Computed values

When TaW4MoN6 (P-6m2) ((11-20) in-plane biaxial strain of +3%) is calculated with PET-MAD-S 1.6 (machine-learned potential), the total energy per atom referenced to zero strain is 32.03 meV atom⁻¹ and the average of the two in-plane principal stresses (tension taken as positive) is 16.17 GPa.
When AlB5N6 (P3m1) (+2.25% biaxial strain in the (0001) plane) is calculated with GFN1-xTB (tight binding), the total energy per atom referenced to zero strain is 15.46 meV atom⁻¹ and the average of the two in-plane principal stresses (tension taken as positive) is 15.55 GPa.
When Ga3AlN2P2 (Cm) (-0.75% uniaxial strain along [010]) is calculated with PBEsol, the total energy per atom referenced to zero strain is 0.498 meV atom⁻¹ and the uniaxial stress (tension positive) is -1.326 GPa.
When ZrS2 (R-3m) (+2% biaxial strain in the (0001) plane, other dimensions held) is calculated with rev-vdW-DF2, the total energy per atom referenced to zero strain is 8.658 meV atom⁻¹ and the average of the two in-plane principal stresses (tension taken as positive) is 2.935 GPa.
When GaAl3P3Sb (Cm) (ε_[010] = -3%, uniaxial) is calculated with PET-OMat-S (machine-learned potential), the total energy per atom referenced to zero strain is 6.642 meV atom⁻¹ and the uniaxial stress (tension positive) is -2.982 GPa.
When FeRh3Al2 (P4/mmm) ((001) in-plane biaxial strain of -1.6%) is calculated with PBEsol, the total energy per atom referenced to zero strain is 6.230 meV atom⁻¹ and the average of the two in-plane principal stresses (tension taken as positive) is -4.672 GPa.
When rock-salt GaN (Fm-3m) (ε_[001] = +1%, uniaxial) is calculated with PBEsol, the total energy per atom referenced to zero strain is 0.674 meV atom⁻¹ and the uniaxial stress (tension positive) is 2.342 GPa.
When Ga5PAsSb3 (R3m) ((10-10) in-plane biaxial strain of -0.8%) is calculated with PBEsol, the total energy per atom referenced to zero strain is 1.147 meV atom⁻¹ and the average of the two in-plane principal stresses (tension taken as positive) is -0.924 GPa.